IrRhIn2 [#225] / PBEsol+DMFT / electronic heat capacity coefficient γ: 5.888 mJ/(mol K²)
rock-salt TiN [Fm-3m] / PBEsol+DMFT / electronic heat capacity coefficient γ: 2.340 mJ/(mol K²) [expt.: Sommerfeld coefficient 2.5 mJ/(mol K²) (low-temperature specific heat)]